Formula; Symmetry; Method; Splitting of the top two valence bands [eV]
Rb3Ir2H9; P63/mmc; DFT-r2SCAN; 0.00